Computed values

1. Mn$_{2}$Fe$_{3}$Co$_{2}$, (110)-oriented film, ~11 Å thick, indexed on the ordered crystal's axes: WC electronic DOS in a window of about ±0.2 eV centered on the Fermi energy 1.308 states/eV per atom, spin polarization near E$_{F}$ -1.34 %, maximum local spin moment 2.543 Bohr magnetons
2. CaYPt$_{2}$Ga$_{4}$ in Amm2, No. 38: r²SCAN average net Bader charge per Ca atom 1.38 e, average net Bader charge per Y atom 1.73 e, average net Bader charge per Pt atom -1.61 e, average net Bader charge per Ga atom 0.03 e
3. Mg$_{3}$SnTe$_{4}$ in P2/c, No. 13: r2SCAN+rVV10 energy above hull (E$_{hull}$) 49 meV atom⁻¹, E$_{coh}$ 3.16 eV/atom, density 5.27 g/cc, ΔE$_{f}$ with SOC -0.783 eV/atom
4. Ga$_{2}$Te$_{5}$ in Cc, No. 9: r2SCAN+rVV10 and r2SCAN electron Fröhlich parameter α$_{e}$ 0.782, electron-polaron binding energy E$_{b}$ 10 meV, conduction-band polaron mass 0.38 m0, hole Fröhlich coupling constant 1.04, binding energy of the hole polaron 14 meV, polaron effective mass m$_{p}$* (holes) 0.51 m0
5. TiRuGa in P$\bar{6}$2m, No. 189: LDA electronic DOS in a window of about ±0.2 eV centered on the Fermi energy 0.364 states/eV per atom
6. LaMnFeO$_{5}$ in Pbam, No. 55: r2SCAN+U atomic volume 12.1 Å³ per atom
7. phi-AgIn$_{2}$, (110) surface plane: r²SCAN H adsorption energy (r2SCAN) 0.32 eV, ΔE_OOH* (r2SCAN) 3.263 eV, r2SCAN adsorption energy of H relative to that of OOH -2.94 eV
8. InAlSb2 in I-42d, Fe on In's site: HSE06 trap level E$_{t}$ − E$_{v}$ (1-/0) 0.19 eV, trap depth E$_{c}$ − E$_{t}$ (1-/0) 1.14 eV
9. Nb$_{4}$ZnC$_{3}$ in P6$_{3}$/mmc, No. 194: r²SCAN reflectivity at 450 nm 58 %, reflectivity at 550 nm 59 %, reflectivity at 633 nm 55 %, reflectivity at 650 nm 54 %
10. BaAu$_{2}$O$_{4}$ in I4$_{1}$/a, No. 88, vacancy on the Ba sublattice, chemical potential limit: equilibrium with host decomposition phases: r2SCAN with HSE06 band edges E$_{form}$ (E$_{F}$ at midgap) 3.84 eV
11. Rb$_{3}$AgCu$_{2}$Cl$_{8}$ in C2/m, No. 12: r2SCAN+U+rVV10 per-atom electron population of the occupied Cl(3p) states 5.6, centroid of the occupied Cl 3p PDOS (E$_{VBM}$ = 0) -2.45 eV
12. PrIrIn5 in P4/mmm: r²SCAN imaginary dielectric function ε$_{2}$ (interband only) at 0.5 eV 35, imaginary dielectric function ε$_{2}$ (interband only) at 0.75 eV 36, imaginary dielectric function ε$_{2}$ (interband only) at 1 eV 31, imaginary dielectric function ε$_{2}$ (interband only) at 1.25 eV 24, imaginary dielectric function ε$_{2}$ (interband only) at 1.5 eV 21, imaginary dielectric function ε$_{2}$ (interband only) at 2 eV 23
13. a-HfSiO$_{4}$, Y-on-Hf substitution: HSE06 (remark: this method failed its lab check; a learned potential made the glass; the carrier often lies away from the defect) σ of ε(0/-1) − E$_{VBM}$ over sites 0.27 eV
14. Sr$_{6}$ZrO$_{8}$ in Fm$\bar{3}$m, No. 225, uniaxial ε_[111] = +4.5%, ε$_{⊥}$ = 0: r²SCAN lowest ω$_{opt}$(Γ) (< 0 if imaginary) 57.90 cm-1, mean clamped-ion dielectric constant 3.371, long-wavelength refractive index n$_{∞}$ averaged over polarisation directions 1.836, n$_{e}$ − n$_{o}$ 0.017
15. SrZnOSe in P63mc: r²SCAN square of the largest thickness-shear coupling factor k 5.1 %, maximum e$_{31}$,f 0.48 C m⁻², largest energy harvesting figure of merit e$_{31}$,f²/ε 2.7 GPa
16. Sc$_{2}$MoO$_{6}$ in P4$_{2}$/mnm, No. 136, ion: H, by: interstitial, directions: 1: a search for hops corrected in HSE06 (with a learned potential, which alone relaxed some or all structures) HSE06 migration barrier of interstitial H along the lowest-energy path 1.162 eV